{"formula": "ordered Rb0.5KLi0.5SO4", "sg": "P-3m1, no. 164", "case": "element: Li", "xc": "a learned potential, harmonic, on a structure that the potential relaxed and DFT didn't", "first phononic band gap edge ratio from a machine-learned interatomic potential (upper/lower, 1 when there is no gap)": 1.44, "EZP (ML potential) [meV/atom]": 79.1, "S_vib (298 K, MLIP) [J/(mol K)]": 164.5, "centroid of the Li partial VDOS from a machine-learned force field (MLFF) [cm⁻¹]": 198}
{"formula": "Ba3In2P4", "sg": "Pnnm, no. 58", "xc": "a learned potential, harmonic, on a structure that the potential relaxed and DFT didn't", "first phononic band gap edge ratio from a machine-learned interatomic potential (upper/lower, 1 when there is no gap)": 1.24, "EZP (ML potential) [meV/atom]": 29.6, "S_vib (298 K, MLIP) [J/(mol K)]": 328.5}